{"formula": "Sc2Ag2Al", "sg": "Cmmm", "xc": "DFT-r2SCAN", "interband ε2 (3 eV)": 8.5, "interband ε2 (5 eV)": 8.8}
{"formula": "Li3NbSe2Te2", "sg": "#35", "xc": "DFT-HSE06", "lowest optical phonon at the zone centre (negative if imaginary) [cm⁻¹]": 41.08}
{"formula": "As4Ba4Zr", "sg": "#137", "case": "at 600 K", "xc": "r2SCAN+rVV10", "cubic forces at classical thermal displacements percent of harmonic": 27, "four phonon percent of heat carrying phonons scattering": 12, "tunnelling percent of conductivity": 24}
{"formula": "Au2N3Ti4", "sg": "#164", "xc": "r2SCAN, Reuss's bound at 300 K", "Reuss bulk modulus at 300 K by r2SCAN [GPa]": 196.7}
{"formula": "As2BaO11Sb2", "sg": "#166", "xc": "DFT-PBEsol", "lowest optical phonon at the zone centre (negative if imaginary) [cm⁻¹]": -194.9}
{"formula": "CLa2P2Ru2", "sg": "#12", "xc": "DFT-r2SCAN", "interband ε2 (0.5 eV)": 26, "interband ε2 (0.75 eV)": 24, "interband ε2 (1 eV)": 24, "interband ε2 (1.25 eV)": 25, "interband ε2 (1.5 eV)": 23, "interband ε2 (2 eV)": 18}
{"formula": "Os2PrSi2", "sg": "#139", "xc": "DFT-r2SCAN", "field gradient Vzz (Si) [×10²¹ V/m²]": 2.75, "field gradient's asymmetry (Si)": 0.00}
{"formula": "AlIn2Pd2", "sg": "#164", "xc": "DFT-r2SCAN", "unscreened plasma energy of free electrons [eV]": 5.90, "least unscreened plasma energy over polarisations [eV]": 5.14, "lowest plasmon [eV]": 12.96, "sunlight absorbed by an opaque piece [%]": 41, "daylight through a 10 nm film [%]": 25, "width of hyperbolic range [eV]": 0.00}
{"formula": "InPt5Si", "sg": "#123", "xc": "DFT-r2SCAN", "mean Bader basin volume (Pt) [Å³]": 18.2, "mean Bader basin volume (In) [Å³]": 12.9, "mean Bader basin volume (Si) [Å³]": 7.3}
{"formula": "GaHfIrNi", "sg": "#216", "xc": "DFT-r2SCAN", "sizes of spin moments (with spin-orbit coupling, Ni) [μB]": 0.63}
{"formula": "Co5Pt6Cu", "case": "(010) film, about 11 Å thick ({110} on the underlying tetragonal axes), with Ni for the outermost Co", "xc": "HISS", "calculated band gap [eV]": 0.00}
{"formula": "Ag2Se3Si", "sg": "#14", "case": "substitutional phosphorus on the silicon site, in the growth that favours it most", "xc": "r2SCAN with HSE06 band edges", "remark": "further charges may be stable", "formation energy with Fermi level in mid gap [eV]": 0.75}
{"formula": "Ag2CdGeS4", "sg": "#121", "xc": "HSE06 + spin-orbit coupling", "undoped Seebeck coefficient (900 K) [μV/K]": -660}
{"formula": "Ba3BrInSe4", "sg": "#140", "xc": "r2SCAN+rVV10", "bulk modulus [GPa]": 38}
{"formula": "Sn9SrY2", "sg": "#123", "case": "neutral tin-site vacancy (site 4 of 4), 24-atom cell", "xc": "DFT-PBEsol", "density of states within about 0.4 eV of the Fermi level [states/eV per atom]": 0.493}
{"formula": "Ag5AlAu2", "sg": "#55", "xc": "DFT-r2SCAN", "formation energy [eV per atom]": -0.10}